[r2SCAN] LaMg3Pd2 [P6/mmm]: energy above the ground-state hull = 50 meV per atom, atomization energy per atom = 3.43 eV/atom, density of states at the Fermi level = 0.50 per eV per atom, unrenormalized Sommerfeld coefficient γ0 = 7.14 mJ/(mol K²), ρ = 5.52 g/cm³
[r2SCAN+rVV10] RhVTe4 [Cm]: energy above the ground-state hull = 69 meV per atom, atomization energy per atom = 3.91 eV/atom, density of states at the Fermi level = 0.49 per eV per atom, unrenormalized Sommerfeld coefficient γ0 = 6.96 mJ/(mol K²), ρ = 7.31 g/cm³, ΔHf (incl. SOC) = -0.442 eV/atom
[r2SCAN] LaPtAlN (lanthanum platinum aluminum nitride) [P4/nmm]: energy above the ground-state hull = 99 meV per atom, atomization energy per atom = 5.85 eV/atom, density of states at the Fermi level = 0.32 per eV per atom, unrenormalized Sommerfeld coefficient γ0 = 3.04 mJ/(mol K²), ρ = 8.89 g/cm³, ΔHf (incl. SOC) = -1.345 eV/atom
[r2SCAN+rVV10] amorphous Sb16Ge9Se75 (remark: a learned potential made the glass): phonon entropy at 300 K = 5.23 k_B per atom, zero point energy EZP = 24.5 meV per atom